| Formula | Space group | Case | Theory | Result |
|---|---|---|---|---|
| ZrVGe | P4/nmm | - | r2SCAN | unscreened Drude ħω_p 3.21 eV; lowest unscreened intraband plasma energy over electric-field directions 1.94 eV; first (lowest) plasmon energy 17.97 eV; solar absorptance of an opaque sample 45 %; daylight transmittance of a 10 nm film 21 %; spectral width of the hyperbolic regime 0.00 eV |
| Pd(SO4)2 | C2/m | - | r2SCAN+rVV10 | me* (DOS) 3.7 m_e; Nc at 300 K 1.8e+20 per cm³; ΔE to next CB 0.30 eV; hole effective mass 7.9 m_e; density-of-states mass md* for holes 14 m_e; NV (300 K) 1.3e+21 per cm³ |
| CClN | Pmmn | pressurized to 1.5 GPa | rVV10 | calculated direct gap Eg,dir 5.451 eV |
| MgMn5O9F | P1 | - | r2SCAN+U | saturation magnetisation μ_0M_s 0.63 T |
| Cs2Ga2O(BO3)2 | P321 | - | HSE06 | calculated smallest direct gap 5.54 eV |
| ZrTaN3 | Ibca | double counting: following, bands: r2scan, kelvin: 600 | r2SCAN+DMFT at 600 K, paramagnetic | energy gap from paramagnetic DMFT 2.1 eV; long-time μ_loc (DMFT) 0.08 Bohr magnetons; instantaneous local moment (DFT+DMFT) 1.417 Bohr magnetons |
| Ni5GaP | P4/mmm | (100)-plane biaxial strain: +1.6% | PET-OMat-S (machine-learned potential) | strain energy per atom 4.302 meV/atom; avg. in-plane stress (+ = tension) 3.570 GPa |
| CaRu2Ge2 | I4/mmm | (103) slab, outermost layer Ru, subsurface Ge | r2SCAN | work function φ 4.33 eV |
| Pr2Ni2Sn | Immm | - | r2SCAN | per-atom electron population of the occupied Sn(5p) states 3.1; occupied Sn 5p band centre relative to EF -2.54 eV |
| Rb2Zn3Se4 | Ibam | - | r2SCAN+rVV10 | electron effective mass along [001] 0.21 m_e; effective electron mass in the a direction 0.22 m_e; electron mass parallel to the b-axis 0.23 m_e |
| Sc3CoIn2 | P4/mmm | (001) surface, ending in Sc over Co | r2SCAN | work function φ 3.35 eV |
| HfFe4B2 | P42/mnm | - | r2SCAN | interband ε2 at 0.5 eV 85; interband ε2 at 0.75 eV 48; interband ε2 at 1 eV 37; interband ε2 at 1.25 eV 31; interband ε2 at 1.5 eV 31; interband ε2 at 2 eV 21 |